formula  symmetry  observed  method  bandgap calculated with the PBE0 hybrid functional [eV]
hexagonal La2O3  P-3m1, no. 164  band gap 6.0 eV  PBE0  6.03
matlockite-type EuFI  -  -  PBE0  4.11
ClHgI  Pmc21, no. 26  -  PBE0  2.93